Simulation summary

C6H8N4O4 (space group Cc) was studied in r²SCAN+rVV10, where its electron effective mass for density of states calculations equals 9.9 m0, its CB effective density of states at 300 K equals 7.9e+20 per cm³, its energy separation between the two lowest conduction bands equals 0.06 eV, its mh equals 13 m0, its mdh* equals 11 m0 and its effective density of states in the valence band at 300 K equals 9.5e+20 per cm³. trigonal SrBiNpO6 (space group No. 163) was studied in r²SCAN, where its electron effective mass for density of states calculations equals 44 m0, its CB effective density of states at 300 K equals 7.2e+21 per cm³, its energy separation between the two lowest conduction bands equals 0.00 eV, its mh equals 4.3 m0, its mdh* equals 7.8 m0 and its effective density of states in the valence band at 300 K equals 5.4e+20 per cm³. Within r²SCAN, cubic Ra2PuAmO6 (space group No. 225) is found to have an electron effective mass for density of states calculations of 5.1 m0, a CB effective density of states at 300 K of 2.9e+20 per cm³, a CB1–CB2 separation within the CBM spin channel of 0.16 eV, a mh of 1.6 m0, a mdh* of 8.3 m0 and an effective density of states in the valence band at 300 K of 6e+20 per cm³. Within r²SCAN+rVV10, triclinic C9H7BrCuN3O2 (space group No. 2) is found to have an electron effective mass for density of states calculations of 3.7 m0, a CB effective density of states at 300 K of 1.8e+20 per cm³, an energy separation between the two lowest conduction bands of 0.10 eV, a mh of 4.9 m0, a mdh* of 5.9 m0 and an effective density of states in the valence band at 300 K of 3.6e+20 per cm³. monoclinic HgMn2SnCl8 (space group No. 10) was studied in r²SCAN+U+rVV10, where its electron effective mass for density of states calculations equals 1.3 m0, its CB effective density of states at 300 K equals 3.8e+19 per cm³, its CB1–CB2 separation within the CBM spin channel equals 0.09 eV, its mh equals 1.5 m0, its mdh* equals 2.0 m0 and its effective density of states in the valence band at 300 K equals 7e+19 per cm³. triclinic C10H6Cl2N2S2 (space group No. 2) was studied in r²SCAN+rVV10, where its electron effective mass for density of states calculations equals 1.7 m0, its CB effective density of states at 300 K equals 5.3e+19 per cm³, its energy separation between the two lowest conduction bands equals 0.36 eV, its mh equals 8.0 m0, its mdh* equals 6.9 m0 and its effective density of states in the valence band at 300 K equals 4.6e+20 per cm³. orthorhombic BaVO3 (space group No. 20) was studied in r²SCAN+U, where its electron effective mass for density of states calculations equals 2.6 m0, its CB effective density of states at 300 K equals 1e+20 per cm³, its CB1–CB2 separation within the CBM spin channel equals 0.00 eV, its separation between Ec↑ and Ec↓ equals 0.39 eV, its mh equals 3.2 m0 and its mdh* equals 1.9 m0. Within r²SCAN+rVV10, monoclinic YZnCl5 (space group No. 15) is found to have an electron effective mass for density of states calculations of 1.3 m0, a CB effective density of states at 300 K of 3.5e+19 per cm³, an energy separation between the two lowest conduction bands of 0.45 eV, a mh of 4.3 m0, a mdh* of 7.3 m0 and an effective density of states in the valence band at 300 K of 4.9e+20 per cm³. Within r²SCAN+rVV10, triclinic C26H32CaN2O14P2 (space group No. 2) is found to have an electron effective mass for density of states calculations of 2.2 m0, a CB effective density of states at 300 K of 8.3e+19 per cm³, an energy separation between the two lowest conduction bands of 1.28 eV, a mh of 6.9 m0, a mdh* of 7.9 m0 and an effective density of states in the valence band at 300 K of 5.6e+20 per cm³. monoclinic C7H6BNO3 (space group No. 14) was studied in r²SCAN+rVV10, where its electron effective mass for density of states calculations equals 8.9 m0, its CB effective density of states at 300 K equals 6.7e+20 per cm³, its energy separation between the two lowest conduction bands equals 0.00 eV, its mh equals 25 m0, its mdh* equals 19 m0 and its effective density of states in the valence band at 300 K equals 2.1e+21 per cm³. trigonal AcH2At (space group No. 164) was studied in r²SCAN+rVV10, where its electron effective mass for density of states calculations equals 1.2 m0, its CB effective density of states at 300 K equals 3.2e+19 per cm³, its energy separation between the two lowest conduction bands equals 1.48 eV, its mh equals 1.3 m0, its mdh* equals 3.0 m0 and its effective density of states in the valence band at 300 K equals 1.3e+20 per cm³. Within r²SCAN+U, monoclinic Ca4Mn4O11 (space group No. 4) is found to have an electron effective mass for density of states calculations of 1.4 m0, a CB effective density of states at 300 K of 4.1e+19 per cm³, a CB1–CB2 separation within the CBM spin channel of 0.06 eV, a mh of 16 m0, a mdh* of 13 m0 and an effective density of states in the valence band at 300 K of 1.2e+21 per cm³. orthorhombic Rb2CaCuCl5 (space group No. 36) was studied in r²SCAN+rVV10, where its electron effective mass for density of states calculations equals 0.45 m0, its CB effective density of states at 300 K equals 7.5e+18 per cm³, its energy separation between the two lowest conduction bands equals 0.37 eV, its mh equals 3.5 m0, its mdh* equals 6.3 m0 and its effective density of states in the valence band at 300 K equals 3.9e+20 per cm³. monoclinic Na2Ga2Te3S (space group No. 5) was studied in r²SCAN+rVV10, where its electron effective mass for density of states calculations equals 0.26 m0, its CB effective density of states at 300 K equals 3.3e+18 per cm³, its energy separation between the two lowest conduction bands equals 0.66 eV, its mh equals 0.62 m0, its mdh* equals 0.64 m0 and its effective density of states in the valence band at 300 K equals 1.3e+19 per cm³. spinel MgCr2S4 was studied in r²SCAN, where its electron effective mass for density of states calculations equals 1.8 m0, its CB effective density of states at 300 K equals 6e+19 per cm³, its CB1–CB2 separation within the CBM spin channel equals 0.00 eV, its separation between Ec↑ and Ec↓ equals 0.19 eV, its mh equals 3.7 m0 and its mdh* equals 10 m0. Within r²SCAN, Sr3Ag2Fe2O5Se2 (space group I4/mmm) is found to have an electron effective mass for density of states calculations of 27 m0, a CB effective density of states at 300 K of 3.5e+21 per cm³, a CB1–CB2 separation within the CBM spin channel of 0.00 eV, a mh of 0.92 m0, a mdh* of 3.5 m0 and an effective density of states in the valence band at 300 K of 1.7e+20 per cm³.